First-principles data

[RPA+ on r2SCAN's orbitals] corundum aluminum(III) oxide, F interstitial migration, charge state -1 (remark: this method missed its lab check): migration barrier (in all three dimensions) = 2.45 eV
[r²SCAN] Sr4MgFe2O6S2 (P-4m2): largest spin moment within a sphere = 3.61 μB, best other order less best altermagnet = -257 meV per magnetic atom
[GGA-PBEsol] IrCo8 intermetallic (I4/mmm), 8 GPa: magnetic moment = 1.40 μB/atom
[r²SCAN] CaPd2Ga2 intermetallic (I4/mmm): daylight through a 10 nm film = 39 %, width of hyperbolic range = 0.00 eV, mean interband ε2 from 800 to 2500 nm = 40
[r2SCAN+rVV10] Rb2Hg3Se4 (rubidium mercury selenide) (Ibam): hole mass (along c) = 1.5 m_e, hole mass (along a) = 3.0 m_e, hole mass (along b) = 4.1 m_e
[SOGGA11] CrCo intermetallic (Pnma), 20 GPa: density of states within about 0.2 eV of the Fermi level = 1.206 states/eV per atom
[r2SCAN's bands fitted to HSE06's (with spin-orbit coupling)] ordered BeTe0.75Se0.25 (P-43m), temperature: 300, bands: hse06, carriers: electrons, doping: 19: band gap of the bands used, in HSE06 with spin-orbit coupling = 2.39 eV
[HSE06+BSE] tetragonal strontium tungsten oxide, -3% axial strain in the [110] direction: binding energy of the lowest direct exciton = 1.791 eV, energy of the lowest bright exciton = 4.609 eV, refractive index at 589 nm with excitons = 1.945 [expt.: unstrained SrWO4 (I41/a): refractive index 1.8618 (at 589 nm, in the basal plane)]
[r²SCAN] Y2Sc2Si2N (I4/mmm): magnetic moment = 0.12 μB/atom
[r²SCAN] CaSc2Cu3 (P4/mmm): states at the Fermi level per eV per atom of its element (Ca 3d) = 0.56, states at the Fermi level per eV per atom of its element (Sc 3d) = 0.88, states at the Fermi level per eV per atom of its element (Cu 3d) = 0.094
[r2SCAN with spin–orbit coupling] ZnGa2GeN4 (I-42m), n-type conduction: Seebeck coefficient at 300 K (doping 1e+18 per cm³) = -277 μV/K, Seebeck coefficient at 300 K (doping 1e+19 per cm³) = -109 μV/K, Seebeck coefficient at 300 K (doping 1e+20 per cm³) = -29 μV/K
[LDA+SOC] Co4PdAl5 intermetallic (P4/mmm), (101) surface plane, t_film = 5.5 Å: work function = 4.40 eV